Cs4B6Bi5Sb6 (R3) | r2SCAN meta-GGA | free path beyond which half of the heat is carried at 300 K by the Boltzmann equation in r2SCAN 16.0 nm | share of the heat-carrying phonons' scattering that is by four-phonon collisions at 300 K by the Boltzmann equation in r2SCAN 9.0 %
YMg3Cu8 (R3m, No. 160) | r2SCAN meta-GGA | shear modulus 37.4 GPa | Young's modulus 99.9 GPa | Poisson ratio 0.34 | density 6.30 g/cm³ | hydrostatic bulk modulus 102 GPa | universal anisotropy index 0.46
C20H42S2 (P-1, No. 2) | r²SCAN+rVV10 shifted to the HSE06 gap | refractive index at long wavelengths 1.65 | electronic permittivity 2.73 | refractive index at 589 nm 1.67 | birefringence at long wavelengths 0.032 | birefringence at 589 nm 0.035 | Abbe number 57
Cs2Pa3OsO12 (R-3m, No. 166) | r2SCAN meta-GGA | magnetic moment 0.1 μB per atom
C2H6O6P2Pu (P2_1/c, No. 14) | HSE06 hybrid DFT | calculated band gap 3.2 eV
A15 Mo3Al, +1.5% equibiaxial strain in (111) | CHGNet 0.3.0 (machine-learned potential) | volume 16 Å³ per atom
V6RhSn (Pm-3, No. 200) | r2SCAN meta-GGA | reflectance (450 nm) 61 % | reflectance (550 nm) 64 % | reflectance (633 nm) 66 % | reflectance (650 nm) 66 %
SrV10O15 (Cmce, No. 64) | r²SCAN+U shifted to the HSE06 gap | refractive index at 589 nm (along a) 2.95 | refractive index at 589 nm (along b) 2.97 | refractive index at 589 nm (along c) 3.42
ScNb3C2P2 (P3m1, No. 156) | r2SCAN meta-GGA | density 6.082 g/cm³ | mean distance to the nearest neighbour 2.326 Å | lattice constant a 3.304 Å | lattice constant c 11.83 Å | mean distance from the Sc site to its 3 nearest neighbours 2.289 Å
AgZrCl5 (C2/c, No. 15) | HSE06 hybrid DFT | calculated least direct gap 3.73 eV | calculated band gap with spin-orbit coupling 3.69 eV
bixbyite Y2O3, Al–O defect pair (Al_Y–O_i) | r2SCAN meta-GGA | metastable transition level above valence band (+2/+1) -0.04 eV | metastable transition level above valence band (+1/0) 0.39 eV | metastable transition level above valence band (0/-1) 2.13 eV | metastable transition level above valence band (-1/-2) 1.05 eV
PdGeTeS2 (C2/m) | r²SCAN+rVV10 | shear modulus 11.2 GPa | Young's modulus 29.5 GPa | Poisson ratio 0.32 | density 5.08 g/cm³ | hydrostatic bulk modulus 23.0 GPa | universal anisotropy index 7.4
CoNi6Sn (P-6m2, No. 187) | r2SCAN meta-GGA | formation energy 0.0 eV per atom
Y2ScPt9 (P4/mmm, No. 123) | r2SCAN meta-GGA | resistivity times mean free path along worst axis 13.2 ×10⁻¹⁶ Ω m²
ordered LaPd2Sb1.5As0.5 (P-4m2, No. 115) | r2SCAN meta-GGA | reflectance (450 nm) 46 % | reflectance (550 nm) 47 % | reflectance (633 nm) 47 % | reflectance (650 nm) 46 %
Sr5N2Se2 (C2/m, No. 12) | r²SCAN+rVV10 | electron density of states mass 0.30 m_e | effective density of conduction states at 300 K 4e+18 per cm³ | distance to the next conduction band 1.34 eV | hole mass 1.9 m_e | hole density of states mass 1.9 m_e | effective density of valence states at 300 K 6.7e+19 per cm³
Ba3TeO4Cl2 (Amm2, No. 38) | r2SCAN meta-GGA | volume 23 Å³ per atom
CaAl2Si6O16 (P1) | r2SCAN meta-GGA (remark: signs depend on the cell's orientation) | Pockels coefficient (r61) 0.15 pm/V | Pockels coefficient (r12) -0.15 pm/V | Pockels coefficient (r33) 0.13 pm/V | Pockels coefficient (r63) 0.10 pm/V | Pockels coefficient (r52) -0.10 pm/V | Pockels coefficient (r23) 0.09 pm/V
Rb2Li8Ca7B54F8 (P4mm, No. 99) | r²SCAN+rVV10 | volume 10 Å³ per atom
La2TiPt3Si4 (P-4m2, No. 115) | r2SCAN meta-GGA | formation energy -1.1 eV per atom
BiSbTe3 (P2_1/m, No. 11), 2D form, number of layers: 1 | PET-OMAD-S+D3(BJ) (machine-learned potential) | cleavage energy 0.7 J/m²
Ni3GaTe2 (P6_3/mmc, No. 194) | r²SCAN+rVV10 | permittivity at 633 nm (ε1) 2.7 | permittivity at 633 nm (ε2) 14
MgCu5 (C2/m) | r2SCAN meta-GGA | permittivity at 633 nm (ε1) -12 | permittivity at 633 nm (ε2) 4.2
NiGa2S4 (I-4, No. 82) | r²SCAN+rVV10 (remark: doubtful: it includes the strain energy of another functional's geometry) | formation energy -0.7 eV per atom